Si: silicon with 2 B and 1 Pt added, and 1 Si removed, in charge state −2, structure 580952 by PBEsol → ΔE vs. initial structure 0.16 eV